Calculated properties

Calculations on Cs2LiLa(BO3)2 in Pbcm with r2SCAN yield a conduction-band effective mass of 1.30 m₀.
With HSEsol, we obtain for a film, in (10$\bar{1}$0) orientation, of Mg$_2$Ir$_3$Sb (thickness t ≈ 8 Å (ordered-cell indices), In substitution at the outermost Mg sites) (remark: doubtful) a vacuum work function of 4.5 eV.
Calculations on lanthanum oxyfluoride in F$\bar{4}$3m, cubic with r2SCAN yield an electron occupation of the 5d subshell per lanthanum atom of 1.0, a mean energy of the filled lanthanum 5d states measured from the valence band edge of -2.03 eV, an electron occupation of the 4f subshell per lanthanum atom of 0.2, a mean energy of the filled lanthanum 4f states measured from the valence band edge of -1.09 eV, an electron occupation of the 2p subshell per oxygen atom of 4.8 and a mean energy of the filled oxygen 2p states measured from the valence band edge of -0.43 eV.
With r2SCAN+U, we obtain for CaNi(CO3)2 in R-3 (at 300 K) an a-axis κ$_{ph}$ within one 100 nm crystallite of 5.4 W m⁻¹ K⁻¹, a lattice thermal conductivity κ$_L$ of an individual 100 nm crystallite along the b axis of 5.4 W m⁻¹ K⁻¹ and an intragrain lattice thermal conductivity along c for a grain size of 100 nm of 4.1 W m⁻¹ K⁻¹.
With HSE06, we obtain for perovskite ErGaO$_3$ (remark: 4f levels left out) a calculated energy band gap of 5.8 eV.
With r2SCAN+rVV10, we obtain for Ba$_4$AsS$_2$ in Cmcm, orthorhombic a cohesive energy of 4.42 eV per atom and a D$_{calc}$ of 4.49 g/cm3.
With r2SCAN + spin-orbit coupling, we obtain for n-type conduction in double perovskite tricalcium tungstate a thermoelectric power at 600 K and a carrier density of 1e+18 cm⁻³ of -696 μV/K, a thermoelectric power at 600 K and a carrier density of 1e+19 cm⁻³ of -498 μV/K, a thermoelectric power at 600 K and a carrier density of 1e+20 cm⁻³ of -307 μV/K and a thermoelectric power at 600 K and a carrier density of 1e+21 cm⁻³ of -148 μV/K.
With LMBJ, we obtain for MgCdAgInS4 in Cm a conduction-band effective mass of 0.29 m₀.
Calculations on VRuIrGa in F$\bar{4}$3m, cubic with r2SCAN yield a density of states at the Fermi energy including spin-orbit interaction of 0.69 per eV per atom.
With r2SCAN, we obtain for Sc$_4$Zr$_2$Ge$_3$C$_3$ in C2/c, monoclinic a worst-axis ρ$_{0λ}$ of 69.7 ×10⁻¹⁶ Ω m².
With PBEsol, we obtain for a sheet of YZnPS an electron affinity χ of 5.1 eV.
With PBEsol, we obtain for the (11-20) surface of Cs2NaMnH6 in P-3m1 (12.4 Å film) a vacuum work function of 1.9 eV.
With HSE06, we obtain for ScV$_3$O$_9$(100) in C2/c, monoclinic (a half-occupied layer of Sc termination above O, from the bulk band edges) a surface electron affinity χ of 5.0 eV.
Calculations on holes in antifluorite rubidium sulfide in Fm$\bar{3}$m, cubic with HSE06 + spin-orbit coupling yield a thermoelectric power at 900 K and a carrier density of 1e+18 cm⁻³ of 892 μV/K, a thermoelectric power at 900 K and a carrier density of 1e+19 cm⁻³ of 694 μV/K, a thermoelectric power at 900 K and a carrier density of 1e+20 cm⁻³ of 496 μV/K and a thermoelectric power at 900 K and a carrier density of 1e+21 cm⁻³ of 297 μV/K.
Calculations on Gd2Cu2GeSn in P-6m2 with PBEsol+SOC yield a density of electronic states g(E) within roughly 0.2 eV on either side of the Fermi level of 0.322 states/eV per atom, a max. atomic spin moment m$_s$ of 6.764 Bohr magnetons and a largest magnitude of the atomic orbital moment μ$_L$ of 0.057 Bohr magnetons.
With r2SCAN, we obtain for Zn$_2$In$_2$Bi in P4/mbm, tetragonal an electron occupation of the 3d subshell per zinc atom of 10, a zinc 3d band centre (filled states only, Fermi level at zero) of -7.66 eV, an electron occupation of the 5s subshell per indium atom of 1.6, an indium 5s band centre (filled states only, Fermi level at zero) of -4.60 eV, an electron occupation of the 5p subshell per indium atom of 2.0 and an indium 5p band centre (filled states only, Fermi level at zero) of -3.49 eV.
With r2SCAN, we obtain for YIr$_4$Ge$_6$ in I$\bar{4}$2m, tetragonal an yttrium electric field gradient (V$_{zz}$) of 12.5 ×10²¹ V/m² and an EFG asymmetry parameter η at the Y site of 0.00.
Calculations on P-3m1 MgI2(0001) on P-3m1 CaMg2As2(0001), fit 2 with r2SCAN+rVV10 yield a W$_{sep}$ of 0.206 J m-2, a closest atomic contact across the interface of 3.33 Å and an interfacial dipole energy of -0.446 eV.
With PBE0, we obtain for a complex of a W substitutional on Hf and the O vacancy in ordered Hf$_{0.5}$Zr$_{0.5}$O$_2$ in Pc, monoclinic (alloy in an ordered configuration) (remark: some electrons of W_Hf–v_O(-3) may be the host's own; some electrons of W_Hf(-3) may be the host's own) an E$_b$ for $\mathrm{W_{Hf}}^{3-}$ + $\mathrm{V_{O}}^{0}$ ⇌ ($\mathrm{W_{Hf}}$-$\mathrm{V_{O}}$)$^{3-}$ (positive means attraction) of 1.58 eV.
Calculations on a Sb substitutional on W in WAl$_5$ in P6$_3$22, hexagonal (1 of 8 replaced) with r2SCAN yield a lattice constant a of 4.896 Å, a lattice constant c of 8.946 Å, an avg. dopant–NN distance (12 neighbors) of 2.916 Å and a relative variation of the volume per atom of 2.435 %.
Calculations on La$_2$Zn$_3$Al$_5$ in Ibam, orthorhombic with r2SCAN yield a stiffness matrix element C$_{11}$ of 120 GPa, a stiffness matrix element C$_{12}$ of 63.2 GPa, a stiffness matrix element C$_{13}$ of 61.4 GPa, a stiffness matrix element C$_{22}$ of 137 GPa, a stiffness matrix element C$_{23}$ of 29.1 GPa and a stiffness matrix element C$_{33}$ of 140 GPa.
With PET-OMat-S (machine-learned potential), we obtain for TaNbP2 in Pmm2 (+0.75% biaxial strain in the (010) plane) a lowest optical-branch frequency at the BZ center (negative for an imaginary mode) of 78.83 1/cm.
With PBEsol, we obtain for TaMoN$_2$ in Pmm2, orthorhombic (Pmm2 site ordering, fraction of unlike pairs = 17%) a density of electronic states g(E) within roughly 0.4 eV on either side of the Fermi level of 0.348 states/eV per atom.
Calculations on SnSiC2 in Cm with PBEsol yield a mean Si–neighbor distance (2 nearest neighbors) of 1.931 Å and a mean Sn–neighbor distance (2 nearest neighbors) of 2.211 Å.